| crystal | symmetry | theory | remark | result |
|---|---|---|---|---|
| tetragonal MgCu2GeSe4 | I-42m | PBEsol | - | unit cell volume 355.5 Å³; number of formula units Z 2 |
| tetragonal Au2HgSiTe4 | I-42m | WC | - | unit cell volume 498.0 Å³; number of atoms in the cell 16 |
| monoclinic Sr2SnSiGe | Pm | HSE06 | - | unit cell volume (5 atoms) 139.3 Å³ |
| orthorhombic BaZnO2 | Cmcm | r²SCAN+rVV10 | - | unit cell volume 244.5 Å³; number of atoms in the cell 16 |
| Zr2Ni2Cu | C2/c | PET-OMat-S (machine-learned potential) | - | unit cell volume 310.9 Å³; number of atoms in the cell 20 |
| hcp Cu | P63/mmc | BEEF-vdW | - | unit cell volume (2 atoms) 24.63 Å³; volume per atom 12.32 Å³ |
| trigonal NbPt3S3Se5 | P3m1 | r²SCAN+D3(BJ) | - | unit cell volume (Z = 1) 248.7 Å³ |
| B2 ScAg | Pm-3m | PET-OMAD-S (machine-learned potential) | - | unit cell volume 38.62 Å³; number of formula units Z 1 |
| SnGeS2 | Cmc21 | rev-vdW-DF2 | - | unit cell volume 371.7 Å³; number of formula units Z 4 |
| Zn(OH)2·H2O | R3 | r2SCAN | - | unit cell volume (hexagonal axes) 715.7 Å³; number of formula units Z 9 |
| Li2BaSiS4 | I-42m | r2SCAN | - | unit cell volume (16 atoms) 352.2 Å³ |
| TlCoO2 | I-42d | r²SCAN+U | - | unit cell volume 251.8 Å³; number of formula units Z 4 |
| orthorhombic Ag2CdSnSe3Te | Amm2 | PBEsol | - | unit cell volume 917.7 Å³; number of formula units Z 4; volume per atom 28.68 Å³ |
| rhombohedral Cu6GaGe | R-3m | r2SCAN | - | unit cell volume (hexagonal axes, 24 atoms) 295.2 Å³ |
| tetragonal Cd4PbS5 | I4/mmm | PET-MAD-S 1.6 (machine-learned potential) | - | unit cell volume 430.7 Å³; number of formula units Z 2; volume per atom 21.54 Å³ |
| KSc3In3(NO2)F20 | P-1 | r2SCAN | - | unit cell volume (30 atoms) 461.4 Å³ |
| TlCuTcBr6 | P312 | r²SCAN+rVV10 | - | unit cell volume (9 atoms) 272.5 Å³ |
| orthorhombic BVO4 | Cmmm | PET-OMat-S (machine-learned potential) | doubtful: it relaxed to a cell whose proportions differ from the given one's by over 8% | unit cell volume 109.4 Å³; number of formula units Z 2 |
| tetragonal TaTi2InB | P4/mmm | PET-OMat-S (machine-learned potential) | - | unit cell volume 82.35 Å³; number of atoms in the cell 5 |
| tetragonal Rb2PtCl4F2 | I4/mmm | r²SCAN+rVV10 | - | unit cell volume 431.8 Å³; number of formula units Z 2 |
| rhombohedral Ca4Pt2Pd | R-3m | HSE06 | - | unit cell volume (hexagonal axes) 513.6 Å³; number of atoms in the cell 21 |
| orthorhombic Zr2RhCo | Cmcm | r2SCAN | - | unit cell volume (16 atoms) 274.9 Å³; volume per atom 17.18 Å³ |
| orthorhombic SrTaCu2As3 | Pnma | r²SCAN+rVV10 | - | unit cell volume (Z = 4) 531.2 Å³ |
| tetragonal Nb8Cr | I4/mmm | PBEsol | - | unit cell volume 302.8 Å³; number of atoms in the cell 18 |